Computed values

Formula & Space group & System & Theory & Remark & Result & measured \\
\hline
Rb₂U₃S₆ & C2/m, monoclinic & - & r2SCAN+rVV10 & - & sizes of spin moments (with spin-orbit coupling, U) 2.22 μB; net spin moment (with spin-orbit coupling) 7.65 μB per formula unit & - \\
Ag₃TiF₈ & C222, orthorhombic & - & r2SCAN & - & log moment slope with log volume -0.04; hydrostatic bulk modulus 24.7 GPa & - \\
Na2SrZn2O4 & C2/m & - & r2SCAN & - & distance to the next valence band 0.07 eV & - \\
Ba₂La₂O₅ & Pnma, orthorhombic & at a temperature of 300 K & r2SCAN & - & lattice thermal conductivity within one 100 nm grain (a) 1.1 W/(m K); lattice thermal conductivity within one 100 nm grain (b) 0.96 W/(m K); lattice thermal conductivity within one 100 nm grain (c) 1.2 W/(m K) & - \\
Ca3P3N7 & P2/c & at 300 K & r2SCAN & - & lattice thermal conductivity (a) 2.0 W/(m K); lattice thermal conductivity (b) 0.95 W/(m K); lattice thermal conductivity (c) 2.8 W/(m K) & - \\
Ag₄Ge₂Te₅ & R3̄m, rhombohedral & - & r2SCAN+rVV10 & - & unscreened plasma energy of free electrons 2.54 eV; least unscreened plasma energy over polarisations 1.37 eV; lowest plasmon 4.56 eV; width of clear window above plasmon 0.00 eV; sunlight absorbed by an opaque piece 46 %; daylight through a 10 nm film 16 % & - \\
MgAgAs-type ScAuSn & - & - & r2SCAN & signs depend on the cell's orientation & piezoelectric strain coefficient (d14) 3.8 pC/N & - \\
CuMn₂O₃ & Cm, monoclinic & - & r2SCAN+U & - & density 5.01 g/cm³; energy above competing phases 74 meV/atom & - \\
bcc gold & - & (311) face, film thickness 3.4 Å & r2SCAN & - & surface energy 1.10 J/m² & Au (Fm-3m): mean surface energy 1.35 J/m² (solid-vapor) \\
Ba₇Bi₃O₂ & I4/mmm, tetragonal & - & r2SCAN+rVV10 & - & mean interband ε2 from 800 to 2500 nm 3.5 & - \\
AgPO3 & P21/c & - & r2SCAN & - & nearest neighbours (P–O) 1.49 Å; nearest neighbours (Ag–O) 2.24 Å & - \\
Ca₃MgMnO₆ & R3̄c, rhombohedral & - & r2SCAN+U & - & electrons per atom (filled shells, Mn 3d) 4.8; band centre from the valence band top (filled shells, Mn 3d) -3.46 eV; electrons per atom (filled shells, O 2p) 5.3; band centre from the valence band top (filled shells, O 2p) -1.86 eV & - \\
Fr2RbZnF6 & Fm-3m & - & r2SCAN & - & magnetisation 0.059 T; spin polarisation at Fermi level -100 % & - \\
YTi₂N₃ & I4/mmm, tetragonal & +2% biaxial strain parallel to (001), zero out-of-plane strain & TM & - & energy relative to the unstrained cell 13.97 meV/atom; mean in-plane stress, positive in tension 9.879 GPa & - \\
Ba₂PtSe & P4/mmm, tetragonal & - & PBEsol & without LO-TO splitting & top optical phonon 134 cm⁻¹ & - \\
NaScCl₄ & Pbcn, orthorhombic & - & r2SCAN + SOC & - & r2SCAN gap with the coupling 4.22 eV & - \\
Kr (krypton) & P6₃/mmc, hexagonal & pressure: 2 GPa & HSE06+D3 & - & volume 38.1 Å³ per atom & - \\
Sr₂TeBrCl & C2/m, monoclinic & - & r2SCAN+rVV10 & - & energy above hull 122 meV/atom; cohesive energy 4.16 eV/atom; density 3.66 g/cm³; formation energy with spin-orbit coupling -2.317 eV/atom & - \\
La₂Pt₂In & Cmmm, orthorhombic & - & r2SCAN & - & interband ε2 (0.5 eV) 53; interband ε2 (0.75 eV) 35; interband ε2 (1 eV) 30; interband ε2 (1.25 eV) 24; interband ε2 (1.5 eV) 20; interband ε2 (2 eV) 13 & - \\
MnSi2 & I4/mcm & - & r2SCAN+rVV10 & - & energy of formation -0.09 eV per atom & - \\
La₄Al₂O₉ & P2₁/c, monoclinic & (111̄) face & r2SCAN & - & surface energy 1.10 J/m² & - \\
Cs8I4Cl3F & R-3m & - & r2SCAN+rVV10 & - & field gradient Vzz (Cl) 0.68 ×10²¹ V/m²; field gradient's asymmetry (Cl) 1; quadrupole coupling size (Cl) 1.34 MHz; highest NQR line (Cl) 0.773 MHz; field gradient Vzz (F) -0.26 ×10²¹ V/m²; field gradient's asymmetry (F) 0.00 & - \\
BaTiAs2O8 & P-3 & - & r2SCAN & - & volume 14.4 Å³ per atom & - \\
Ba₂InGaS₅ & Cmc2₁, orthorhombic & at a temperature of 300 K & r2SCAN+rVV10 & - & lattice thermal conductivity (a) 1.3 W/(m K); lattice thermal conductivity (b) 0.60 W/(m K); lattice thermal conductivity (c) 0.79 W/(m K) & - \\